First-principles data

monoclinic Mg2NbN3 in C2/c, monoclinic
functional: r2SCAN
unit cell volume (Z = 4): 294.2 Å³

monoclinic TiMoW2Ge8 in Pm, monoclinic
functional: PBEsol
unit cell volume (12 atoms): 188.4 Å³
volume per atom: 15.70 Å³

AsTaO4 in Pnna
functional: PBE
unit cell volume (24 atoms): 331.1 Å³

hexagonal WN in P63/mmc, hexagonal
functional: PBE
unit cell volume (Z = 4): 81.27 Å³

tetragonal CaWO4 in I41/a, tetragonal
functional: PET-OMat-S (machine-learned potential)
unit cell volume: 325.6 Å³
number of formula units Z: 4
volume per atom: 13.57 Å³

trigonal BaFeTeO6 in P312, trigonal
functional: PBEsol
unit cell volume: 129.0 Å³
number of atoms in the cell: 9

tetragonal Ba2MnSeO6 in P4/mmm, tetragonal
functional: MACE-MPA-0 (machine-learned potential)
remark: not the ground state
unit cell volume: 137.1 Å³
number of formula units Z: 1
volume per atom: 13.71 Å³

Zr6RuC in P-1
functional: r2SCAN
unit cell volume (8 atoms): 158.5 Å³

NaGdCu6O8 in Pm-3
functional: r2SCAN+U
unit cell volume (16 atoms): 171.5 Å³
volume per atom: 10.72 Å³

rhombohedral Li2ScHfN3 in R3m, rhombohedral
functional: r2SCANh
unit cell volume (hexagonal axes): 216.9 Å³
number of atoms in the cell: 21
volume per atom: 10.33 Å³

rhombohedral AgBiO2 in R-3m, rhombohedral
functional: PET-OMat-S+D3(BJ) (machine-learned potential)
unit cell volume (hexagonal axes): 221.0 Å³
number of formula units Z: 3

tetragonal Ca3ZnN2O in P4/mmm, tetragonal
functional: WC
unit cell volume (Z = 1): 105.3 Å³

beta-MgSO4
functional: r2SCAN
unit cell volume (Z = 4): 279.6 Å³

CuZn7Al7GeP8S8 in Cm
functional: r2SCANh
unit cell volume: 1270 Å³
number of atoms in the cell: 64

YOBr in Pmmn
functional: r2SCAN+D3
unit cell volume: 142.7 Å³
number of atoms in the cell: 6
volume per atom: 23.78 Å³

Cs2Na2HgAs2 in R-3m
functional: mBEEF
unit cell volume (hexagonal axes): 813.6 Å³
number of formula units Z: 3

α-quartz SiO2 in P3221, trigonal
functional: PBEsol
unit cell volume: 115.7 Å³
number of formula units Z: 3
volume per atom: 12.85 Å³

Mg5Pd5Sb in P3m1
functional: r2SCAN+rVV10
unit cell volume: 372.2 Å³
number of atoms in the cell: 22
volume per atom: 16.92 Å³

tetragonal GeHf5N8 in I-4, tetragonal
functional: PET-OMat-S (machine-learned potential)
unit cell volume (28 atoms): 412.7 Å³

tetragonal Nb2CrIr in P4/mmm, tetragonal
functional: PBEsol
unit cell volume: 60.25 Å³
number of atoms in the cell: 4

rhombohedral Tl4Ra3O9 in R32, rhombohedral
functional: r2SCAN
unit cell volume (hexagonal axes, 48 atoms): 835.2 Å³
volume per atom: 17.40 Å³

tetragonal CsKCa2As2 in P4mm, tetragonal
functional: r2SCAN
unit cell volume (6 atoms): 213.3 Å³

monoclinic CuZn3O4 in Cm, monoclinic
functional: PBEsol
unit cell volume: 187.7 Å³
number of atoms in the cell: 16

rhombohedral Y2PTe in R-3m, rhombohedral
functional: SCAN
unit cell volume (hexagonal axes): 309.8 Å³
number of atoms in the cell: 12

cubic TiFeRhGe in F-43m, cubic
functional: r2SCAN
unit cell volume: 214.4 Å³
number of formula units Z: 4
volume per atom: 13.40 Å³

MgBeGe2As2P2 in C2
functional: PBEsol
unit cell volume (16 atoms): 331.5 Å³
volume per atom: 20.72 Å³

trigonal KMg2PS in P3m1, trigonal
functional: r2SCAN
unit cell volume (Z = 1): 122.0 Å³

orthorhombic Ge3SiO8 in Pmmm, orthorhombic
functional: PBEsol
unit cell volume: 108.4 Å³
number of formula units Z: 1

Rb(H2SeO3)(HSeO3) in P212121
functional: MS2
unit cell volume: 682.6 Å³
number of formula units Z: 4

tetragonal Pb2HfTiO6 in P4mm, tetragonal
functional: LAK
unit cell volume: 138.5 Å³
number of atoms in the cell: 10
volume per atom: 13.85 Å³

tetragonal Mg4AlSn in P4/mmm, tetragonal
functional: MS-B86bl
unit cell volume: 153.7 Å³
number of formula units Z: 1

triclinic Zn2Hf2S5O in P1, triclinic
functional: MACE-MPA-0 (machine-learned potential)
unit cell volume: 197.0 Å³
number of atoms in the cell: 10